| formula | space group | system | theory | resistivity at 600 K by DMFT [μΩ cm] | Seebeck coefficient at 600 K by DMFT [μV/K] |
|---|---|---|---|---|---|
| Mn2Co3Al | P-3m1, trigonal | double counting: fixed, bands: r2scan, kelvin: 600 | r2SCAN+DMFT at 600 K with a fixed double counting, paramagnetic, with an assumed rate for phonons | 177 | 11.1 |